YZn2Ge (P4/mmm), +2.4% biaxial strain in the (001) plane by AM05 -> average volume per atom 18.7 Å³/atom
KMn8O16 (P-1) by r2SCAN+U -> net magnetization 0.52 μB/atom
(111) cubic Laves phase HfNi₂ surface, terminated by 3 Ni, with Hf beneath by r2SCAN -> work function φ 4.79 eV
Sb₂S₃(100)/Ca₃GeO(121) by r2SCAN+rVV10 -> work of separation 1.41 J m-2, minimum distance across the interface d_min 2.54 angstrom
LaCm₄N₅ (I4, No. 79) by r2SCAN -> ρλ along the worst axis 641 ×10⁻¹⁶ Ω m², transport spin polarization P_t 98 %
Co₃Si (Pnma, No. 62) by r2SCAN -> Drude plasma frequency 2.20 eV, square root of the mean-square Fermi velocity 1.82 ×10⁵ m/s, resistivity–mean free path product (ρλ) 19.9 ×10⁻¹⁶ Ω m², minimum unscreened plasma frequency 1.61 eV, highest plasma frequency ω_p in any direction 2.52 eV, resistivity–mean free path product along the best axis 15.6 ×10⁻¹⁶ Ω m²
Na₂CaTa₂Nb₂O₈ (Amm2, No. 38) by HSE06 -> calculated lowest direct bandgap 2.41 eV
Pb₅HgS₆ (C2/m, No. 12), +1.6% biaxial strain in the (001) plane by r2SCAN -> electron effective mass 0.22 m0
Ba₂Ti₄O₉F₂ (C2/m, No. 12), Cr_Ti, site 4i at 0.17 0 0.23 by r2SCAN with HSE06 band edges (remark: further charges may be stable) -> ZPL (e⁻ capture at q = +1) 2.14 eV, structural relaxation energy after a defect of charge +1 captures an electron 0.95 eV, mean phonon energy ħω for electron capture at q = +1 82 meV, lower bound on the Huang–Rhys factor S for electron capture in charge state +1 11.6, classical nonradiative multiphonon (NMP) barrier for electron capture in charge state +1 0.38 eV, E_em (radiative e⁻ capture, initial charge +1) 1.19 eV
CaGaF₆ (Fm3̄m, No. 225) by r2SCAN -> Curie point temperature 83 K, mean-field ordering temperature 143 K, T_CW 143 K, bandwidth of the spin-wave dispersion 624 meV
GeIrTe₄ (C2/m, No. 12) by r2SCAN+rVV10 -> average QTAIM atomic volume of Ge 17.8 Å^3, average QTAIM atomic volume of Ir 20.3 Å^3, average QTAIM atomic volume of Te 29.2 Å^3
NiSi₂–AlN(0001̄) interface by r2SCAN with HSE06 band edges (remark: this method failed its lab check) -> n-type Schottky barrier 1.05 eV, p-type Schottky barrier 4.56 eV
rock-salt MgS, N_S by r2SCAN, against HSE06's band edges -> E_C − E_D 3.04 eV, acceptor ionization energy ΔE_A from the valence band edge 0.76 eV, ionisation energy of the defect's deepest level with respect to the closer band edge 0.76 eV
GaP, Hf_Ga, 1 in 16 by rMS-RPBEl -> total spin magnetic moment of the cell 0.998 μB, largest single-site spin moment (m_max) 0.427 μB
ordered LiMg₀.₅Zn₀.₅H₃ (R3, No. 146), at 12 GPa by PBEsol -> wavenumber of the lowest-lying optical phonon at the Brillouin zone centre (negative if imaginary) 152.7 1/cm, average electronic part of the relative permittivity 5.479, orientationally averaged refractive index in the long-wavelength limit 2.341
Zr5Ni2Rh (I4/mcm) by r2SCAN -> ⟨q_Bader⟩(Zr) 1.16 e, ⟨q_Bader⟩(Ni) -1.61 e, ⟨q_Bader⟩(Rh) -2.61 e
ordered Ge₀.₅Sn₀.₅PbC (I4̄m2, No. 119) by PET-OMat-S (machine-learned potential) -> C11 91.13 GPa, C12 34.18 GPa, C13 52.53 GPa, C33 82.34 GPa, C44 -9.40 GPa
ZrPdAg (I4mm), (110) surface, 4.9 Å film by r2SCAN -> work function φ 4.10 eV
Co₃GaAl₂ (P4/mmm, No. 123) by r2SCAN (remark: without LO-TO splitting) -> highest Γ-point phonon frequency 416 1/cm
BaAg₅Ga₇ (Imm2, No. 44) by r2SCAN -> principal component of the electric field gradient at the barium site 3.27 ×10²¹ V/m², asymmetry parameter η of the Ba EFG tensor 0.16, absolute value of the nuclear quadrupole coupling constant of barium 18.7 MHz, highest-frequency Ba NQR line 9.38 MHz
Re₆AlGe (Pm3̄, No. 200) by r2SCAN -> average volume per atom 14.6 Å³/atom
K₂NaHgF₆ (P2₁/c, No. 14) by r2SCAN -> principal component of the electric field gradient at the potassium site -0.99 ×10²¹ V/m², asymmetry parameter η of the K EFG tensor 0.92, absolute value of the nuclear quadrupole coupling constant of potassium 1.44 MHz, highest-frequency K NQR line 0.815 MHz, principal component of the electric field gradient at the sodium site -1.60 ×10²¹ V/m², asymmetry parameter η of the Na EFG tensor 0.43
Rh₃AuGa₂ (P4/mmm, No. 123) by r2SCAN -> ⟨q_Bader⟩(Rh) -0.41 e, ⟨q_Bader⟩(Au) -0.20 e, ⟨q_Bader⟩(Ga) 0.71 e
MgIrRuNiC (Pmmm, No. 47) by OFR2 -> calculated bandgap energy 0.00 eV
Fe₂Co₅ (Immm, No. 71) by r2SCAN (remark: doubtful: it includes the strain energy of another functional's geometry) -> E_f 0.00 eV/atom
NiMoAs₂ (P6₃/mmc, No. 194) by r2SCAN -> ρ 8.329 g/cm³, nearest-neighbor distance averaged over all atoms 2.438 angstrom, a 3.485 angstrom, unit cell dimension c 11.54 angstrom, mean interatomic distance between nickel and its 6 nearest neighbouring atoms 2.397 angstrom
Mn₆CN₂ (P3̄1m, No. 162) by r2SCAN -> a 4.882 angstrom, unit cell dimension c 4.391 angstrom
Ca₃Al₃N₅ (P1̄, No. 2) by GW (G0W0@HSE06) -> calculated bandgap energy 4.52 eV
NiSi₂(111)/Si(111) by r2SCAN+rVV10 -> minimum distance across the interface d_min 2.34 angstrom
Zn(IO₃)₂ (P2₁, No. 4) by r2SCAN -> electron polaron coupling constant α 2.56, polaron binding energy E_pol (electron) 141 meV, dimensionless Fröhlich hole–phonon coupling constant 4.55, polaron binding energy E_p (holes) 261 meV, average LO phonon energy 53 meV
Rb₂SbB₃O₈ (P2₁/c, No. 14), V_Rb, site 4e at 0.25 0.1 0.02 by r2SCAN with HSE06 band edges (remark: further charges may be stable) -> no. of unpaired electrons for defect charge 0 1, no. of unpaired electrons for defect charge -1 0.00
RbCd₄As₃ (R3̄m, No. 166), hole carriers by r2SCAN + spin-orbit coupling (remark: The undoped crystal's own electrons and holes change the coefficient by 10 μV/K or more up to 10¹⁹ per cm³ at 300 K, up to 10²⁰ at 600 K and up to 10²⁰ at 900 K, and the second set's often at heavier doping and lower temperature too. Those values, of which some even have their sign reversed, hang on the gap, and on giving electrons and holes the same relaxation time. r2SCAN usually makes a gap too narrow) -> largest ratio of power factor to scattering time at 300 K 4.4 ×10¹⁰ W/(m K² s), largest ratio of power factor to scattering time at 600 K 14 ×10¹⁰ W/(m K² s)